Simulation summary

Calculations on baddeleyite-type TiO2 with PET-OMat-S (machine-learned potential) yield a conventional cell volume of 119.6 Å³ and a number of atoms in the cell of 12.

Calculations on orthorhombic Ag2SnTiTe4 in Fmm2 with r2SCAN meta-GGA yield a conventional cell volume (32 atoms) of 1072 Å³ and a volume per atom of 33.49 Å³.